Calculated properties

Rh₂TaIn (Pmmm) was studied in r2SCAN meta-GGA, where its ħω_p (intraband, unscreened) equals 5.11 eV, its smallest eigenvalue of the unscreened plasma frequency tensor equals 3.30 eV, its lowest volume plasmon energy Ep equals 13.69 eV, its solar absorptance αs (opaque) equals 45 %, its VLT (10 nm film) equals 24 % and its width of the hyperbolic region equals 0.00 eV. Within r2SCAN meta-GGA, Chevrel-phase YMo₆Se₈ is found to have a ħω_p (intraband, unscreened) of 1.25 eV, a smallest eigenvalue of the unscreened plasma frequency tensor of 0.82 eV, a lowest volume plasmon energy Ep of 21.32 eV, a solar absorptance αs (opaque) of 60 %, a VLT (10 nm film) of 28 % and a width of the hyperbolic region of 0.00 eV. SrCuGe (P-6m2) was studied in r2SCAN meta-GGA, where its ħω_p (intraband, unscreened) equals 4.77 eV, its smallest eigenvalue of the unscreened plasma frequency tensor equals 2.16 eV, its lowest volume plasmon energy Ep equals 3.11 eV, its extent of the optically clear region above the plasmon energy equals 0.00 eV, its plasmonic figure of merit −ε′/ε″ at 633 nm equals 0.71 and its solar absorptance αs (opaque) equals 43 %. Within r2SCAN meta-GGA, MgCu₂Zn₂ (R3̄m) is found to have a ħω_p (intraband, unscreened) of 8.48 eV, a smallest eigenvalue of the unscreened plasma frequency tensor of 7.36 eV, a lowest volume plasmon energy Ep of 12.70 eV, a plasmonic figure of merit −ε′/ε″ at 633 nm of 0.07, a solar absorptance αs (opaque) of 27 % and a VLT (10 nm film) of 23 %. ScNiGa3 (Pnma) was studied in r2SCAN meta-GGA, where its ħω_p (intraband, unscreened) equals 3.60 eV, its smallest eigenvalue of the unscreened plasma frequency tensor equals 2.40 eV, its lowest volume plasmon energy Ep equals 14.83 eV, its solar absorptance αs (opaque) equals 43 %, its VLT (10 nm film) equals 24 % and its width of the hyperbolic region equals 0.00 eV. TiRh3 (P63/mmc) was studied in r2SCAN meta-GGA, where its ħω_p (intraband, unscreened) equals 5.16 eV, its smallest eigenvalue of the unscreened plasma frequency tensor equals 4.85 eV, its lowest volume plasmon energy Ep equals 10.23 eV, its solar absorptance αs (opaque) equals 35 %, its VLT (10 nm film) equals 7 % and its width of the hyperbolic region equals 0.00 eV. Within r2SCAN meta-GGA, HfIn (P2/m) is found to have a ħω_p (intraband, unscreened) of 3.91 eV, a smallest eigenvalue of the unscreened plasma frequency tensor of 3.16 eV, a lowest volume plasmon energy Ep of 14.20 eV, a solar absorptance αs (opaque) of 44 %, a VLT (10 nm film) of 24 % and a width of the hyperbolic region of 0.00 eV. Within r2SCAN meta-GGA, Zr₂Ag₂GeSiAs₂ (P4̄m2) is found to have a ħω_p (intraband, unscreened) of 3.62 eV, a smallest eigenvalue of the unscreened plasma frequency tensor of 1.67 eV, a lowest volume plasmon energy Ep of 16.94 eV, a solar absorptance αs (opaque) of 48 %, a VLT (10 nm film) of 23 % and a width of the hyperbolic region of 0.06 eV.